* lutetium nickelate perovskite (P2_1/c), at 300 K: r2SCAN+U κL 6.2 W m-1 K-1, κ_lat without phonon-isotope scattering 6.2 W m-1 K-1, lattice thermal conductivity at a grain size of 100 nm 4.1 W m-1 K-1, lattice thermal diffusivity 2.0 mm²/s, isochoric heat capacity per unit volume 3.14 MJ/(m³ K), heat-capacity-weighted anharmonic phonon linewidth as a percentage of frequency 1.8
* MnB4O7 (Cmcm), at 600 K: r2SCAN+U κL 10 W m-1 K-1, κ_lat without phonon-isotope scattering 11 W m-1 K-1, lattice thermal conductivity at a grain size of 100 nm 7.5 W m-1 K-1, lattice thermal diffusivity 2.5 mm²/s, isochoric heat capacity per unit volume 4.24 MJ/(m³ K), heat-capacity-weighted anharmonic phonon linewidth as a percentage of frequency 2.0